Calculations on RbPbMnCl5 (C2/c, #15) with r²SCAN+U+rVV10 yield a magnetic moment per formula unit of 0.00 μB.

Calculations on Mg4Te3S (Pmm2, #25) with DFT-r2SCAN yield a magnetic moment per formula unit of 0.00 μB.